r2SCAN+rVV10 run on Na6InBr8 (Fm-3m) finished: total spin moment = 0.00 μB per formula unit
r2SCAN run on TiIrGe (Ima2) (remark: the magnetic order is undecided) finished: total spin moment = 0.50 μB per formula unit
r2SCAN run on Yb2Ni3B6 (Cmmm) finished: total spin moment = 0.00 μB per formula unit
r2SCAN run on CdAs2O6 (P-31m) finished: total spin moment = 0.00 μB per formula unit
r2SCAN run on K2IrC2 (P-3m1) finished: total spin moment = 0.00 μB per formula unit
r2SCAN+D3 run on Ta3SI7 (P3m1) finished: total spin moment = 0.00 μB per formula unit
r2SCAN run on Cs2NaScH6 (Fm-3m) finished: total spin moment = 0.00 μB per formula unit
PBE run on NiBe5 (F-43m) finished: total spin moment = 0.00 μB per formula unit
PBEsol run on Ru5Co (P4/mmm) (remark: doubtful) finished: total spin moment = 0.00 μB per formula unit
PBEsol run on Ba2HfFeO6 (Fm-3m) (remark: other calculations of this phase find no net moment) finished: total spin moment = 2.0 μB per formula unit
WC run on Na2MoOF5 (I4mm) (remark: another spin order may be lower) finished: total spin moment = 1.00 μB per formula unit
HSE06 run on Cr2OSI2 (Pmm2) (remark: another spin order may be lower) finished: total spin moment = 6.0 μB per formula unit
r2SCAN+rVV10 run on CaHSeI (Pnma) finished: total spin moment = 0.00 μB per formula unit
r2SCAN+rVV10 run on Mg4Cd4O(O2)F12 (R3m) finished: total spin moment = 0.00 μB per formula unit
r2SCAN run on Rb2CoO3 (Cmce) (remark: not the ground state) finished: total spin moment = 5.00 μB per formula unit
PBEsol+SOC run on LiFeBr2I2 (C2) finished: total spin moment = 0.00 μB per formula unit
r2SCAN run on Zr4AlC3 (P63/mmc) finished: total spin moment = 0.00 μB per formula unit
r2SCAN+rVV10 run on Sb2C4O3 (P-3) finished: total spin moment = 0.00 μB per formula unit
r2SCAN run on Li2ZrO3 (Fddd) finished: total spin moment = 0.00 μB per formula unit
HSE06+D3 run on Si3As2O9 (P63/m) finished: total spin moment = 0.00 μB per formula unit
PBE+U run on AuCoO3 (Cmcm) finished: total spin moment = 0.01 μB per formula unit
r2SCAN run on Zr3Pd2CuGa3 (P-62m) finished: total spin moment = 0.00 μB per formula unit
r2SCAN+U+rVV10 run on VTcCl6 (P-1) finished: total spin moment = 0.00 μB per formula unit
HSE06 run on Sr3Nb5O15 (P4/mbm) finished: total spin moment = 0.00 μB per formula unit